Crystal  Space group  Case  Functional  Remark  Result
Br1 Ca3 H5  Cmcm  -  r2SCAN  -  zz component of the Br electric-field-gradient tensor in its principal axis system -3.32 ×10²¹ V/m²; bromine electric field gradient (EFG) asymmetry parameter 0.51; Br NQCC (absolute value) 24.8 MHz; highest pure quadrupole resonance frequency of bromine 12.9 MHz
Ag1 Bi1 In1  Immm  (100) surface plane, 8.3 Å thick  r2SCAN+SOC  doubtful  DOS within ~0.2 eV of E_F 0.415 states/eV per atom
Pd3 Y1 Zn2  P6/mmm  -  r2SCAN  -  zz component of the Zn electric-field-gradient tensor in its principal axis system -5.99 ×10²¹ V/m²; zinc electric field gradient (EFG) asymmetry parameter 0.00; Zn NQCC (absolute value) 17.7 MHz; highest pure quadrupole resonance frequency of zinc 5.30 MHz
Cr1 In1 Se4 Zn1  Imma  at a temperature of 300 K  r2SCAN  -  heat-carrier mean free path (median) 100 nm; median phonon group velocity (heat-carrying modes) 2.3 km s⁻¹; median τ of heat-carrying phonons 38 ps
Fe1 Ir6 Zn1  P4/mmm  -  r2SCAN with spin–orbit coupling  -  MAE per unit volume 4.46 MJ/m³; anisotropy energy E_ani 3.1 meV per magnetic atom
Ca2Mg2GeSi  P4mm  -  HSE06 with spin–orbit coupling  -  intrinsic conductivity per unit relaxation time (σ/τ) at T = 300 K 0.00080 ×10¹⁸ per Ω m s; intrinsic conductivity per unit relaxation time (σ/τ) at T = 600 K 0.18 ×10¹⁸ per Ω m s; intrinsic conductivity per unit relaxation time (σ/τ) at T = 900 K 1.4 ×10¹⁸ per Ω m s
As4 In2 Sr3  Pnnm  at a temperature of 300 K  r2SCAN+rVV10  -  grain-interior phonon thermal conductivity parallel to a at 100 nm grain size 1.0 W/(m·K); intragranular κ_lat along the b axis (grain size 100 nm) 1.2 W/(m·K); lattice contribution to the thermal conductivity along c within one grain of size 100 nm 2.4 W/(m·K)
Ag2 Al1 Mg3  Fd-3m  -  r2SCAN  -  ε′(633 nm) -28; imaginary part of the dielectric constant at a wavelength of 633 nm 25
N3 Na1 Si2  Cmc21  at a temperature of 600 K  r2SCAN  -  grain-interior phonon thermal conductivity parallel to a at 100 nm grain size 9.3 W/(m·K); intragranular κ_lat along the b axis (grain size 100 nm) 9.5 W/(m·K); lattice contribution to the thermal conductivity along c within one grain of size 100 nm 11 W/(m·K)
Ag10 Au1 Pt1  Fmmm  +3% equibiaxial strain in (100), other strain components zero  r2SCAN  -  minimum optical phonon frequency ω_min at the Γ point (imaginary modes negative) 36.30 1/cm
Al1 Ga2 Ge5 Ti4  I-4m2  -  r2SCAN  -  ⟨V_Bader⟩(Ti) 10.9 Å3; ⟨V_Bader⟩(Ga) 17.4 Å3; ⟨V_Bader⟩(Al) 10.9 Å3; ⟨V_Bader⟩(Ge) 20.3 Å3
Hf5 N2 Zr2  C2/m  -  r2SCAN  metallic, and in good metals electrons carry most of the heat  K/G 2.36; longitudinal elastic wave velocity (v_l) 4.46 km s⁻¹; S-wave velocity V_S 2.32 km s⁻¹; average sound velocity 2.60 km s⁻¹; Debye temperature (Θ_D) 294 K; minimum phonon thermal conductivity 0.73 W/(m·K)
LiNbO3-type PbZnO3  R3c  -  r2SCAN  -  zz component of the O electric-field-gradient tensor in its principal axis system 7.70 ×10²¹ V/m²; oxygen electric field gradient (EFG) asymmetry parameter 0.52; O NQCC (absolute value) 4.76 MHz; highest pure quadrupole resonance frequency of oxygen 1.36 MHz
Ag3 O7 P2  Imma  -  r2SCAN  -  P–O nearest-neighbor distance 1.50 angstrom; Ag–O nearest-neighbor distance 2.15 angstrom
C1 Hf3 P1  Cmcm  -  r2SCAN  -  a-axis lattice constant 3.411 angstrom; length of lattice vector b 10.90 angstrom; unit-cell edge length c 8.539 angstrom
Cs2MgSe2  Ibam  -  r2SCAN+rVV10 shifted to the HSE06 gap  -  zero-frequency electronic refractive index 1.97; electronic part of the relative permittivity (ε_el) 3.89; real refractive index (589 nm) 2.05; birefringence in the long-wavelength limit 0.031; birefringence Δn at 589 nm 0.039; Abbe's number 17